First-principles data

Calculations on SrS3 (Aea2) with HSE06 yield a V/N of 25.5 A^3/atom.
Calculations on FeRh3Al2 (P4/mmm) with r2SCAN yield a V/N of 13.3 A^3/atom.
Calculations on AuAg4CuSn4 (Pm) (external pressure of 4 GPa) with PET-OMat-S (machine-learned potential) yield a V/N of 20.8 A^3/atom.
Calculations on Ce3AmV4O16 (P-4m2) with r2SCAN+U yield a V/N of 14.7 A^3/atom.
Calculations on Ho3CuSiS7 (P6_3) with r2SCAN yield a V/N of 19.8 A^3/atom.
Calculations on C8H18BBr2NO2 (P-1) with r2SCAN+rVV10 yield a V/N of 9.6 A^3/atom.
With r2SCAN+rVV10, we obtain for Rb2Mg3Te4 (Ibam) a V/N of 35.5 A^3/atom.
With HSE06, we obtain for Pb4CGe3 (P3m1) a V/N of 27.7 A^3/atom.